Computed values

We ran r2SCAN on Li2TbN2 [I4/mmm] and found that its unit cell volume (10 atoms) is 103.3 Å³ and its volume per atom is 10.33 Å³. We ran SevenNet-0+D3(BJ) (machine-learned potential) on RbNaCdSe2 [I-4m2] and found that its unit-cell volume is 283.1 Å³ and its number of atoms in the cell is 10. We ran PBEsol on Sc8AsPS4 [Amm2] and found that its unit cell volume is 512.4 Å³, its number of formula units Z is 2 and its volume per atom is 18.30 Å³. We ran LDA on SnAg2Y [Fm-3m, #225] and found that its cell volume is 318.1 Å³ and its number of atoms in the cell is 16. We ran PBEsol on PdTa2B [Cmcm, #63] and found that its cell volume (16 atoms) is 218.1 Å³. When HfRuCoZn [F-43m] is calculated with MACE-MPA-0 (machine-learned potential), the conventional cell volume (16 atoms) is 233.8 Å³. When ReNb10RhSr8Tl4O40 [P4/m, #83] is calculated with r2SCAN, the unit cell volume is 930.6 Å³ and the number of formula units Z is 1. We ran PET-MAD-S 1.6+D3(BJ) (machine-learned potential) on VNb3Se10 [Pm, #6] and found that its volume of the conventional unit cell (14 atoms) is 372.0 Å³. When VCl2 [C2/m, #12] is calculated with PET-OMat-S+D3(BJ) (machine-learned potential) (remark: doubtful: it relaxed to a cell whose proportions differ from the given one's by over 8%), the unit cell volume is 125.1 Å³ and the number of atoms in the cell is 6. We ran r2SCAN on RuScAs [P-62m, #189] and found that its unit cell volume is 145.3 Å³ and its number of formula units Z is 3. We ran PBEsol on MnP-type PtGe [Pnma, #62] and found that its unit cell volume (8 atoms) is 129.4 Å³. When InV5B2 [Immm, #71] is calculated with vdW-DF2, the cell volume V (16 atoms) is 218.7 Å³ and the volume per atom is 13.67 Å³. When Al5Ni2Lu [Immm, #71] is calculated with MACE-MPA-0 (machine-learned potential), the cell volume (16 atoms) is 256.9 Å³. When Mg2MnAl3S8 [R-3m] is calculated with r2SCAN, the unit cell volume (hexagonal axes) is 797.2 Å³ and the number of formula units Z is 3. We ran r2SCAN on Ru2Sr3O7 [Ccce, #68] and found that its volume of the conventional unit cell (48 atoms) is 629.8 Å³. We ran optB88-vdW on GaF3 [R-3c] and found that its unit cell volume (hexagonal axes) is 277.2 Å³ and its number of formula units Z is 6. When ordered AgCuCl1.5Br0.5 [Pmm2, #25] is calculated with MACE-MPA-0 (machine-learned potential), the unit cell volume (8 atoms) is 163.8 Å³ and the volume per atom is 20.47 Å³. When GeSi2O6 [C2, #5] is calculated with PBEsol, the unit-cell volume (Z = 2) is 234.3 Å³. When LiCl [P63mc] is calculated with r2SCAN, the unit cell volume (Z = 2) is 81.80 Å³ and the volume per atom is 20.45 Å³. We ran PBE on Y2Sc3N5 [I4/mmm, #139] and found that its volume of the conventional unit cell is 258.1 Å³ and its number of atoms in the cell is 20. When ZnGa3Y4 [Imm2] is calculated with PET-OMAD-S (machine-learned potential), the volume of the conventional unit cell is 363.2 Å³ and the number of atoms in the cell is 16. We ran r2SCAN+rVV10 on Nb2SnO6 [R3m, #160] and found that its unit cell volume (hexagonal axes, Z = 3) is 378.8 Å³ and its volume per atom is 14.03 Å³. When Li3PS4 [P-43m, #215] is calculated with B1WC, the conventional cell volume (8 atoms) is 213.4 Å³ and the volume per atom is 26.67 Å³. When KO3Br [R3m, #160] is calculated with SevenNet-0 (machine-learned potential), the cell volume V (hexagonal axes, 15 atoms) is 277.7 Å³ and the volume per atom is 18.52 Å³. When NiV6K6O14 [R-3, #148] is calculated with PBE+U, the volume of the conventional unit cell (hexagonal axes) is 1065 Å³ and the number of atoms in the cell is 81. We ran r2SCAN on NaPSe3 [C2/m] and found that its volume of the unit cell (Z = 4) is 535.2 Å³. We ran PBE on SnIn3Au4 [Pmm2, #25] and found that its cell volume is 177.0 Å³ and its number of formula units Z is 1. We ran r2SCAN on Ga2Zn2Al2Sr [R-3m, #166] and found that its unit cell volume (hexagonal axes) is 414.4 Å³ and its number of formula units Z is 3. We ran r2SCAN on Ni3B [Pnma, #62] and found that its cell volume V is 146.4 Å³ and its number of atoms in the cell is 16. We ran r2SCAN on AlOsU [Cmcm, #63] and found that its unit cell volume (Z = 8) is 421.7 Å³ and its volume per atom is 17.57 Å³. When Cd4SeTe3 [Pmm2, #25] is calculated with AM05, the unit cell volume is 261.3 Å³ and the number of formula units Z is 1. When RuCa4Si [P4/nmm, #129] is calculated with r2SCAN, the cell volume V (12 atoms) is 382.7 Å³.